A nanosheet of orthorhombic germanium monosulfide [Pnma] (2L) was studied in rev-vdW-DF2, where its energy of cleavage equals 0.52 J/m^2.
Within AM05, half-Heusler ScNiSb [F-43m] (+0.5% isotropic strain within the (111) plane) is found to have a hole effective mass mh* harmonically averaged over directions of 0.360 m_0.